DFT results

| Compound | Space group | Functional | Result |
|---|---|---|---|
| Mg2Hg3SeTe4 | Imm2 | GGA-PBEsol | unit cell volume 658.7 Å³; number of atoms in the cell 20; volume per atom 32.94 Å³ |
| yttrium osmium phosphide YOs4P12 | Im-3 | r²SCAN | unit cell volume 527.3 Å³; number of atoms in the cell 34 |
| bismuth indium fluoride BiInF6 | R-3 | HSE | unit-cell volume (hexagonal axes) 474.2 Å³; number of formula units Z 3; volume per atom 19.76 Å³ |
| Na3Dy2HoS6 | C2/m | r²SCAN | unit cell volume 539.8 Å³; number of atoms in the cell 24 |
| intermetallic ZrPt2Ag | I4/mmm | HSEsol | cell volume V (Z = 2) 130.2 Å³; volume per atom 16.28 Å³ |
| SrMg4In15 | P4/mmm | r²SCAN | volume of the conventional unit cell 500.4 Å³; number of atoms in the cell 20; volume per atom 25.02 Å³ |
| NiAs-type TiAs | P6_3/mmc | r²SCAN | cell volume V 70.52 Å³; number of formula units Z 2 |
| PdPtNi2GeSi | P4mm | HSE | unit cell volume (6 atoms) 77.59 Å³ |
| Fe8NiPt7 | P4/mmm | r²SCAN | unit cell volume 217.4 Å³; number of atoms in the cell 16; volume per atom 13.59 Å³ |
| FeB-type CuY | Pnma | r²SCAN | conventional cell volume 172.0 Å³; number of atoms in the cell 8 |
| strontium nickel iridium silicide Sr2NiIr3Si4 | P-4m2 | r²SCAN | volume of the unit cell (Z = 1) 173.9 Å³; volume per atom 17.39 Å³ |
| strontium copper germanide SrCu2Ge2 | I4/mmm | SevenNet-l3i5 (machine-learned potential) | cell volume 189.0 Å³; number of formula units Z 2 |